Computed values

Q: What does r²SCAN+rVV10 give for basic copper iodate (Cu(IO3)(OH)) in Pnma, No. 62 (temp. 300 K)?
A: The frequency below which heat is carried in 100 nm grains (50%) is 60 cm-1 and the frequency below which heat is carried in 100 nm grains (90%) is 181 cm-1.

Q: What does r²SCAN+rVV10 give for Ag2HgGeSe2S2 in Fmm2, No. 42?
A: The bulk modulus is 58 GPa.

Task: estimate the r²SCAN+rVV10 result for InSn3 in P6/mmm, No. 191.
Answer: formation energy 0.1 eV/atom

Task: estimate the rVV10 result for Ge2As2Te5 in P-3m1, No. 164.
Answer: lowest optical phonon at the zone centre (negative if imaginary) -76.45 cm⁻¹

Q: What does hybrid DFT (HSE06) give for the (001) surface plane of cesium tellurate (Cs2TeO4) in Pnma, No. 62 (O termination above CsTeO, from the bulk band edges)?
A: The surface ionization energy is 8.1 eV.

Q: What does DFT (r2SCAN) give for K2BiMoO4(PO4) in Ibca, No. 73?
A: The electron Frohlich coupling is 8.19 and the mean longitudinal polar phonon is 42 meV.

Task: estimate the DFT (r2SCAN) result for Sr2Cu3As4 in P-4m2, No. 115.
Answer: calculated band gap 0.0 eV

Task: estimate the DFT (r2SCAN) result for the (0001) surface plane of Sc2V4O9 in P-3c1, No. 165.
Answer: surface energy 1.5 J/m2

Task: estimate the r²SCAN+rVV10 result for C44H22F4N4 in P-1.
Answer: electrons per atom (filled shells, C 2p) 2.7, band centre from the valence band top (filled shells, C 2p) -5.08 eV, electrons per atom (filled shells, H 1s) 0.7, band centre from the valence band top (filled shells, H 1s) -5.52 eV, electrons per atom (filled shells, N 2p) 3.4 and band centre from the valence band top (filled shells, N 2p) -3.76 eV

Q: What does DFT (r2SCAN) give for the (11-24) surface plane of BaMgPdPtO6 in P-31m, No. 162?
A: The surface energy is 1.2 J/m2.

Task: estimate the DFT (r2SCAN) result for Cs2RbGaF6 in Fm-3m.
Answer: electrons per atom (filled shells, Ga 4p) 0.6, band centre from the valence band top (filled shells, Ga 4p) -2.35 eV, electrons per atom (filled shells, F 2p) 5.7 and band centre from the valence band top (filled shells, F 2p) -0.82 eV

Task: estimate the r²SCAN+rVV10 shifted to the HSE06 gap result for C5H8BF3N2 in P2_1/m, No. 11.
Answer: onset of direct absorption at 1 per μm 5.86 eV, calculated onset above band gap 0.69 eV, onset of direct absorption at 10 per μm 5.90 eV, direct absorption at 589 nm 0.00 per μm and efficiency of an ideal solar cell 0.5 μm thick by direct absorption 0.0 %